Calculated properties

Formula	Space group	System	Method	Result
lithium palladium scandium oxide (Li6PdSc2O7)	#2	-	r²SCAN+rVV10	volume 10.4 A^3/atom
Lu2CoAl3 intermetallic	#194	(0001)-oriented surface, top layer Lu, then Co and, on the other side, top layer 3 Al, then Lu	DFT-r2SCAN	averaged surface energy E_surf 1.80 J/m2; mean direction-averaged surface stress (tensile positive) 1.8 N/m